We ran r2SCAN on AlCsO8Se2 in P-3 and found that its unit cell volume (12 atoms) is 191.6 Å³.

When PVZr in Pnma is calculated with r2SCAN, the unit cell volume (Z = 4) is 183.4 Å³.